First-principles data

At the PBE+U level, hexagonal Gd3Pt6NiC2 (P6_3/mmc) shows a cell volume (Z = 2) of 392.2 Å³. At the DFT (LDA) level, trigonal ZrAs2O6F2 (P-3m1) (remark: doubtful: it relaxed to a cell whose proportions differ from the given one's by over 8%) shows a cell volume of 154.5 Å³ and a number of atoms in the cell of 11.